DFT results

Formula	Space group	Method	Result	measured
MgSiO3	R32	DFT (PBEsol)	heat capacity at constant pressure (300 K) 81.00 J/(mol K); entropy (298.15 K) 54.50 J/(mol K); static refractive index n(0) averaged over directions 1.806; extraordinary minus ordinary refractive index 0.010	MgSiO3 (enstatite, Pbca): size of the birefringence = 0.009 (single crystal, at 589 nm, natural gem mineral); MgSiO3 (phase not stated): standard entropy = 67.7 J/(mol K), refractive index = 1.65 (at 589 nm); MgSiO3 (pyroxene): heat capacity = 19.62 cal/(mol K) (300 K)
Al2CaC2	No. 164	DFT (PBEsol)	heat capacity at constant pressure (300 K) 91.50 J/(mol K); entropy (298.15 K) 73.25 J/(mol K); static refractive index n(0) averaged over directions 3.018	-
Ba4SSe3	P4/mmm	DFT (PBEsol)	heat capacity at constant pressure (300 K) 198.64 J/(mol K); entropy (298.15 K) 354.00 J/(mol K); static refractive index n(0) averaged over directions 2.320	-
InSiCN	No. 156	DFT (PBEsol)	heat capacity at constant pressure (300 K) 67.12 J/(mol K); entropy (298.15 K) 61.68 J/(mol K); static refractive index n(0) averaged over directions 2.704	-
MgCa2Se3	No. 164	DFT (PBEsol)	heat capacity at constant pressure (300 K) 145.38 J/(mol K); entropy (298.15 K) 207.00 J/(mol K); static refractive index n(0) averaged over directions 2.476; extraordinary minus ordinary refractive index 0.007	-